First-principles data

r²SCAN predicts that Ba2SrInO [P4/mmm] (remark: doubtful: two programs disagree under PBEsol) has a length of lattice vector a of 5.572 Å.
r²SCAN+rVV10 gives Sm₄Cu₅P₇ [I4̄2m] a crystal density of 6.81 g/cm³, an E_compound − E_competing phases of 72 meV/atom and a total DOS at the Fermi energy of 0.15 per eV per atom.
r²SCAN gives Ti₃Se₄ [C2/m] an average Ti Bader charge of 1.51 e and an average Se Bader charge of -1.13 e.
r²SCAN predicts that Ca₂IrInN [P4/mmm] has an avg. Bader vol. (Ca) of 13.4 Å^3, an avg. Bader vol. (Ir) of 27.1 Å^3, an avg. Bader vol. (In) of 33.5 Å^3 and an avg. Bader vol. (N) of 12.3 Å^3.
r²SCAN + spin-orbit coupling predicts that Al2SbSe4 [P4/nnc] has a valence-band spin-splitting energy of 0.00 meV, a valence-band spin-splitting constant of 0.00 eV Å, a spin splitting ΔCB of 0.00 meV and a conduction-band spin-splitting constant α of 0.00 eV Å.
r²SCAN+rVV10 gives C₁₂H₉ClN₂O₂Ru [P1̄] an energy above the ground-state hull of 224 meV/atom, a cohesive energy (E_coh) of 5.27 eV per atom and a crystal density of 1.96 g/cm³.
r²SCAN gives Ti₅AlPb₂ [I4/mcm] a magnetic moment of 0.00 Bohr magnetons per atom.
DD-RSH-CAM predicts that a F_Se center in SiSeS [Cmmm] has a (0/1+) thermodynamic transition level above the valence band edge of 1.66 eV, a (0/1+) thermodynamic transition level below the conduction band edge of 2.14 eV, a (1-/0) thermodynamic transition level above the valence band edge of 2.66 eV and a (1-/0) thermodynamic transition level below the conduction band edge of 1.14 eV.
r²SCAN+rVV10 predicts that RbScGeTe₃ [P2₁/m] has a me* along b of 0.14 m_0, an effective electron mass at 4° to the a direction of 1.8 m_0 and an electron m* at 4° relative to the a–b plane normal of 7.2 m_0.
r²SCAN+rVV10 predicts that Cs₃Rb₂Br₅ [C2/m] has a principal EFG component Vzz at the Rb site of 0.81 ×10²¹ V/m², a Rb-site field-gradient asymmetry parameter of 0.10, a Rb quadrupolar coupling constant CQ (absolute value) of 2.62 MHz and a highest nuclear quadrupole resonance frequency of rubidium of 1.31 MHz.
r²SCAN+rVV10 predicts that a-Si₀.₇₈La₀.₂₂O₀.₈₁N₀.₇₂ (remark: a learned potential made the glass) has a Cahill-Pohl lower limit to the thermal conductivity at room temperature of 1.1 W m⁻¹ K⁻¹, a high-temperature limit of the Cahill-Pohl minimum thermal conductivity of 1.3 W m⁻¹ K⁻¹, a vL of 6.36 km s⁻¹ and a S-wave velocity of 3.51 km s⁻¹.
r²SCAN+rVV10 gives K₂AgP [Cmcm] a per-atom electron population of the occupied K(3p) states of 6.0, a K 3p-band center vs. VBM (occupied states) of -14.55 eV, a per-atom electron population of the occupied Ag(4d) states of 9.8, an Ag 4d-band center vs. VBM (occupied states) of -4.14 eV, a per-atom electron population of the occupied P(3p) states of 4.6 and a P 3p-band center vs. VBM (occupied states) of -1.12 eV.